Compound	Space group	Case	Method	Remark	Total magnetic moment per atom [μB per atom]	experiment
ordered Ga₀.₅Al₀.₅Sb	P4̄m2, tetragonal	-	r²SCAN	-	0.0	-
Na2CoMn2S6	C2/m	-	r²SCAN	-	0.6	-
Ni8Zn	I4/mmm	+1% uniaxial strain along [110]	SOGGA	-	0.4	-
Sc₃GeS₂	P6₃22, hexagonal	-	r²SCAN	-	0.0	-
MnB₄	P6₃/mmc, hexagonal	-	r²SCAN	-	0.2	-
Mn₃OF₆	P1, triclinic	-	r2SCAN+U	-	1.3	-
ordered EuSe₀.₅Te₀.₅	Pmmn, orthorhombic	-	sX-LDA	-	3.5	-
L12 Fe₃Ga	-	+2% biaxial strain in the (001) plane	optB86b-vdW	-	1.7	-
Co₂P₂O₇	P2₁/c, monoclinic	-	r2SCAN+U	-	0.0	-
Ag₂Mn₂AlS₆	C2/m, monoclinic	-	r²SCAN	-	0.6	-
Heusler Co₂HfSn	Fm3̄m, cubic	-	r²SCAN	-	0.5	saturation moment per atom = 0.388 μB (at 4.2 or 5 K)
LuVWO₆	Pna2₁, orthorhombic	-	r2SCAN+U	-	0.2	-
C₁₂H₁₁Cl₃CoN₆	P1̄, triclinic	at 1 GPa	OFR2	-	0.1	-
MnPS₃	C2/m, monoclinic	-	r2SCAN+rVV10	-	0.0	-
CaMgPb	Pnma, orthorhombic	-	r2SCAN+rVV10	-	0.0	-
BeHf₆Cl₁₂	R3̄, rhombohedral	-	r2SCAN+rVV10	-	0.0	-
CrAl3	I4/mmm	-	r²SCAN	-	0.0	-
LiCuF3	Cc	-	r²SCAN	-	0.0	-
MgZn2S3	Cmc21	-	r²SCAN	-	0.0	-
W₂OsC	R3̄m, rhombohedral	-	GGA-PBEsol	-	0.0	-
Hf₂BeB	Amm2, orthorhombic	-	GGA-PBEsol	-	0.0	-
Y₂MgNi₁₆	R3m, rhombohedral	-	r²SCAN	-	0.4	-
AlB2-type MnB₂	-	-	TPSS	not the ground state	0.6	saturation moment per atom = 0.19 μB (per Mn atom, corrected for Mn3B4 impurity)
alpha-SnSe	-	-	r²SCAN	-	0.0	-
NaPaNp2O8	C2	-	r²SCAN	-	0.0	-
C₁₀H₁₇Cl₄N₃V	P1̄, triclinic	-	r2SCAN+rVV10	-	0.0	-
C₉H₄MnN₂O₄	P2₁/c, monoclinic	-	r2SCAN+rVV10	-	0.0	-
Cu₂Mo₂O₅	C2/m, monoclinic	-	r²SCAN	-	0.0	-
CeAu2Si2	I4/mmm	-	LDA	-	0.1	-
AcMg₂Cu	Cmcm, orthorhombic	-	r²SCAN	-	0.0	-
TiTa₂W	P4/mmm, tetragonal	-	r²SCAN	-	0.0	-
BaVSi₂O₇	Cmcm, orthorhombic	-	r2SCAN+U	-	0.0	-